DFT results

| Compound | Space group | Theory | Result |
|---|---|---|---|
| BaAgNaSe2 | Cmme | TM | conventional cell volume (Z = 4) 523.3 Å³ |
| SrCuIn3 | I4mm | DFT-PBEsol | conventional cell volume 241.6 Å³; number of formula units Z 2; volume per atom 24.16 Å³ |
| SrLa2Pt2 | P4/mbm | DFT (r2SCAN) | conventional cell volume (Z = 2) 277.0 Å³; volume per atom 27.70 Å³ |
| ordered In1.5Al0.5PN | Cmm2 | DFT-PBEsol | conventional cell volume (16 atoms) 296.4 Å³ |